Calculated properties

| crystal | space group | case | functional | result |
|---|---|---|---|---|
| Mg5In | Amm2 | - | r2SCAN meta-GGA | energy above the convex hull 25 meV atom⁻¹; crystal binding energy relative to isolated atoms 1.87 eV atom⁻¹; density of states at the Fermi energy 0.36 per eV per atom; unrenormalized Sommerfeld coefficient γ0 5.10 mJ/(mol K²); ρ 2.90 g/cm³ |
| Hf3PdC | Cmcm | - | r2SCAN meta-GGA | energy above the convex hull 0.0 meV atom⁻¹; crystal binding energy relative to isolated atoms 6.92 eV atom⁻¹; density of states at the Fermi energy 0.55 per eV per atom; unrenormalized Sommerfeld coefficient γ0 6.45 mJ/(mol K²); ρ 12.78 g/cm³; heat of formation with spin-orbit effects included -0.764 eV atom⁻¹ |
| NbS2Br2 | P-1 | - | r2SCAN+rVV10 | vibrational contribution to the entropy at 50 K 18.0 J/(mol K); vibrational contribution to the entropy at 100 K 53.5 J/(mol K); vibrational contribution to the entropy at 200 K 113.0 J/(mol K); vibrational contribution to the entropy at 298 K 155.5 J/(mol K); vibrational contribution to the entropy at 600 K 237.5 J/(mol K); vibrational contribution to the entropy at 1000 K 300.0 J/(mol K) |
| Pb2RuTaO6 | P4/mmm | - | PBEsol+DMFT | linear specific heat coefficient γ 25.38 mJ/(mol K²) |
| Zn3CuS4 | P-43m | +3% uniaxial strain along [111] | PBEsol+DMFT | linear specific heat coefficient γ 8.112 mJ/(mol K²) |
| MgTaRhIr | I-4m2 | - | r2SCAN meta-GGA | energy above the convex hull 3 meV atom⁻¹; crystal binding energy relative to isolated atoms 6.22 eV atom⁻¹; density of states at the Fermi energy 0.26 per eV per atom; unrenormalized Sommerfeld coefficient γ0 2.48 mJ/(mol K²); ρ 13.58 g/cm³; heat of formation with spin-orbit effects included -0.662 eV atom⁻¹ |
| Mn2CoMg | F-43m | on the lattice of Mn2CoAl | PBEsol+DMFT | linear specific heat coefficient γ 64.28 mJ/(mol K²) |
| ScMg2In3 | P-1 | - | r2SCAN meta-GGA | energy above the convex hull 87 meV atom⁻¹; crystal binding energy relative to isolated atoms 2.69 eV atom⁻¹; density of states at the Fermi energy 0.48 per eV per atom; unrenormalized Sommerfeld coefficient γ0 6.78 mJ/(mol K²); ρ 5.32 g/cm³ |